Calculated properties

Cs4TeS (P4/mmm)
functional: DFT (r2SCAN)
unit cell volume: 313.4 Å³
number of formula units Z: 1

Ni6Tl3S8 (Amm2)
functional: DFT (r2SCAN)
unit cell volume (34 atoms): 740.2 Å³